CaInSb (Cmcm) by vdW-DF-cx → total magnetic moment per formula unit 0.00 Bohr magnetons
KBeScTe3 (Cmcm) by r²SCAN → total magnetic moment per formula unit 0.00 Bohr magnetons
SnTe2 (No. 164) by r²SCAN+rVV10 → total magnetic moment per formula unit 0.00 Bohr magnetons
In5BiSe (No. 191) by r²SCAN+rVV10 → total magnetic moment per formula unit 0.00 Bohr magnetons
CaYZnGaAs2O2 (No. 160) by r²SCAN+rVV10 → total magnetic moment per formula unit 0.00 Bohr magnetons
Co2FeSi (Fm-3m) by GGA-PBE → total magnetic moment per formula unit 5.42 Bohr magnetons
CaGd2Zn6 (P6/mmm) by GGA-PBEsol (remark: another spin order may be lower) → total magnetic moment per formula unit 14.65 Bohr magnetons
LuAcCl6 (No. 143) by r²SCAN+rVV10 → total magnetic moment per formula unit 0.00 Bohr magnetons
CdAs4 (No. 14) by r²SCAN+rVV10 → total magnetic moment per formula unit 0.00 Bohr magnetons
Li3Ni4MnO8 (P-1) by r²SCAN (remark: the magnetic order is undecided) → total magnetic moment per formula unit 0.00 Bohr magnetons
Al3VO4Cl4 (No. 42) by r²SCAN+D3(BJ)-ATM (remark: another spin order may be lower) → total magnetic moment per formula unit 2.00 Bohr magnetons
BiFeS3 (Pcca) by r²SCAN+rVV10 → total magnetic moment per formula unit 0.00 Bohr magnetons